[TM] tetragonal NbNiSi₂ [P4/nmm]: net magnetic moment = 0.5 μB per formula unit
[r2SCAN] cubic Cs₂PbMnCl₆ [Fm3̄m]: total spin moment = 0.00 μB/formula unit
[r²SCAN+rVV10] tetragonal SnSe₂ [P4₂/nmc]: net moment = 0.00 μB/formula unit
[r2SCAN] KCu3Rh6O12 [P-62m] (remark: the magnetic order is undecided): net magnetic moment = 0.00 μB per formula unit
[r2SCAN] tetragonal Mg₂SeS [P4̄m2]: total spin moment = 0.00 μB/formula unit
[r²SCAN+U] CuTiO3 [P21/c]: total magnetic moment = 0.00 μB per formula unit
[MS-B86bl] Co5Al4 [I4/mmm]: total magnetic moment = 6.99 μB per formula unit
[r2SCAN] rhombohedral Y₄CoTe [R3m]: magnetic moment per formula unit = 0.1 μB
[r2SCAN] BaLa5Ga3 [I4/mmm] (remark: the magnetic order is undecided): total magnetic moment = 0.41 μB/formula unit
[r2SCAN] orthorhombic Rb₂CuCl₄ [Cmce]: magnetic moment = 1.00 μB/formula unit
[r2SCAN] tetragonal CoNi₄ [I4/m]: net moment m per formula unit = 4.80 μ_B
[r2SCAN] CaCo4In6 [I-42m]: net magnetic moment = 0.00 μB/formula unit
[MS-PBEl] trigonal MnNi₃Ga₂ [P3̄m1] (remark: other calculations of this phase find no net moment): total magnetic moment per formula unit = 4.47 μB
[r²SCAN+rVV10] CdSb2 [P41212]: net moment per formula unit = 0.00 μB
[r²SCAN+D4] monoclinic ZnW₂O₂S₅ [C2]: net moment per formula unit = 0.00 μB
[r²SCAN+U] rhombohedral BaLaNiCoO₆ [R3̄]: total magnetic moment = 1.0 μB/formula unit
[HSE06] cubic Fe₂Pd [Fd3̄m]: magnetic moment = 6.17 μB per formula unit
[r²SCAN+rVV10] orthorhombic Cu₂ZnGeS₄: net moment = 0.00 μB/formula unit
[r2SCAN] rhombohedral Na₂Sn₂O₃ [R32]: net moment m per formula unit = 0.00 μ_B
[PBE] hexagonal BaTiN₂ [P6̄m2] (remark: doubtful; another spin order may be lower): total spin moment = 0.69 μB/formula unit
[r2SCAN] Li2AuTaTe4 [Pma2]: net moment m per formula unit = 0.00 μ_B
[rev-vdW-DF2] monoclinic Li₃NiCoMnO₆ [C2]: magnetic moment = 1.00 μB/formula unit
[r2SCAN] tetragonal Hf₈N₅ [P4̄m2]: net magnetic moment = 0.00 μB per formula unit
[r²SCAN+U] orthorhombic Na₂AlVF₇ [Imma]: total magnetic moment per formula unit = 0.00 μB